Calculations on 193Ir Mössbauer spectroscopy of tetragonal cerium iridium phosphide (CeIr₂P₂) in P4/nmm with DFT (r2SCAN) yield an average isomer shift relative to Ir metal of -0.12 mm/s.

With DFT (r2SCAN), we obtain for the 193Ir Mössbauer spectrum of Ti4Ir7Sn6 in Im-3m an average isomer shift relative to Ir metal of -0.68 mm/s.

Calculations on 193Ir Mössbauer spectroscopy of tetragonal intermetallic Fe₃RuIr₁₂ in P4/mmm with DFT (r2SCAN) yield an average isomer shift relative to Ir metal of 0.39 mm/s.

With DFT (r2SCAN), we obtain for the 193Ir Mössbauer spectrum of La2RhIr3Sn4 in P-4m2 an average isomer shift relative to Ir metal of 0.01 mm/s.

With DFT (r2SCAN), we obtain for the 193Ir Mössbauer spectrum of Ir3Bi2S2 in C2/m an average isomer shift relative to Ir metal of -0.89 mm/s.